Crystal, Symmetry, Method, Result
La2NiBi4, P-4m2, r2SCAN+rVV10, energy above hull 9 meV/atom; cohesive energy 4.12 eV/atom; states at Fermi level 0.51 per eV per atom; unenhanced Sommerfeld coefficient 8.40 mJ/(mol K²); density 9.52 g/cm³; formation energy with spin-orbit coupling -0.751 eV/atom
Cu₂BaAs₄, #70, r2SCAN, energy above hull 0.0 meV/atom; cohesive energy 3.51 eV/atom; states at Fermi level 0.24 per eV per atom; unenhanced Sommerfeld coefficient 3.92 mJ/(mol K²); density 6.01 g/cm³
Zn₂Cu₂Ni, #65, r2SCAN, energy above hull 93 meV/atom; cohesive energy 3.14 eV/atom; states at Fermi level 0.26 per eV per atom; unenhanced Sommerfeld coefficient 3.05 mJ/(mol K²); density 8.61 g/cm³
Zn₂LaCaSi₂, #164, r2SCAN, energy above hull 0.0 meV/atom; cohesive energy 3.68 eV/atom; states at Fermi level 0.41 per eV per atom; unenhanced Sommerfeld coefficient 5.76 mJ/(mol K²); density 4.64 g/cm³
ordered AcMg₀.₇₅Cd₀.₂₅, #123, r2SCAN, energy above hull 6 meV/atom; cohesive energy 2.70 eV/atom; states at Fermi level 1.00 per eV per atom; unenhanced Sommerfeld coefficient 4.72 mJ/(mol K²); density 6.50 g/cm³; formation energy with spin-orbit coupling -0.161 eV/atom
ZnPtRhNi, #119, r2SCAN, energy above hull 42 meV/atom; cohesive energy 4.60 eV/atom; states at Fermi level 0.48 per eV per atom; unenhanced Sommerfeld coefficient 4.56 mJ/(mol K²); density 13.2 g/cm³; formation energy with spin-orbit coupling -0.277 eV/atom
Zn₁₇HfMg, #160, r2SCAN, energy above hull 20 meV/atom; cohesive energy 1.82 eV/atom; states at Fermi level 0.21 per eV per atom; unenhanced Sommerfeld coefficient 9.5 mJ/(mol K²); density 7.71 g/cm³; formation energy with spin-orbit coupling -0.080 eV/atom
Au3In2, P-3m1, r2SCAN, energy above hull 7 meV/atom; cohesive energy 3.23 eV/atom; states at Fermi level 0.26 per eV per atom; unenhanced Sommerfeld coefficient 3.05 mJ/(mol K²); density 12.85 g/cm³; formation energy with spin-orbit coupling -0.223 eV/atom